Q: What does DFT-r2SCAN give for BaInGa2Sn in Imm2?
A: The electrons per atom (filled shells, Ba 5p) is 5.9, the band centre from the Fermi level (filled shells, Ba 5p) is -14.44 eV, the electrons per atom (filled shells, In 5s) is 1.2, the band centre from the Fermi level (filled shells, In 5s) is -5.76 eV, the electrons per atom (filled shells, In 5p) is 2.1 and the band centre from the Fermi level (filled shells, In 5p) is -3.70 eV.

Q: What does r2SCAN+rVV10 give for Rb3Ce2ScTe6 in C2/m?
A: The volume is 37.7 Å³/atom.

Q: What does r2SCAN+rVV10 give for strontium(111) deposited on hafnium carbide (001)?
A: The work of separation is 1.23 J/m², the work of adhesion (at most twice the metal's surface energy) is 0.86 J/m², the contact angle is 0 degrees and the spacing is 2.67 Å.

Q: What does DD-r2SCANH with spin-orbit coupling give for CoAsS in P2_13?
A: The excess of the least direct gap over the band gap by DD-r2SCANH is 0.33 eV.